{"formula": "InGaAl2Sb4", "sg": "Amm2", "xc": "PET-MAD-S 1.6 (machine-learned potential)", "unit cell volume [Å³]": 491.2, "number of formula units Z": 2, "volume per atom [Å³]": 30.70}